compound; space group; functional; energy above the hull (EAH) [meV per atom]; atomisation energy per atom [eV per atom]; N(EF) [per eV per atom]; bare linear specific-heat coefficient γb [mJ/(mol K²)]; theoretical density [g/cm^3]
Sr2Mg3Pd4; Cmce, No. 64; r²SCAN; 63; 3.37; 0.33; 7.02; 5.90
Sc3Cr2Mn7; C2, No. 5; r²SCAN; 72; 3.51; 0.79; 22.3; 5.10